First-principles data

r2SCAN+U run on LiCaPuO5 [C2/c] finished: average Bader charge of Li = 0.90 e, average Bader charge of Ca = 1.65 e, average Bader charge of Pu = 2.77 e, average Bader charge of O = -1.06 e
GGA-PBEsol run on anti-NiAs-type NbN finished: formation energy from the elements = -1.3 eV/atom [observed: NbN (phase not stated): formation enthalpy -235.1 kJ/mol (298 K)]
r²SCAN run on SrScRh4 [F-43m] finished: shear elastic modulus = 46.8 GPa, Young's modulus E = 127 GPa, Poisson coefficient = 0.36, crystallographic density Dx = 8.60 g/cm³, bulk modulus = 150 GPa, universal anisotropy index A^U = 0.19
r²SCAN run on La3Ni4Cu2 [C2/m] finished: Cu 3d orbital occupancy per atom = 9.7, band center ε_3d − EF of occupied Cu states = -3.30 eV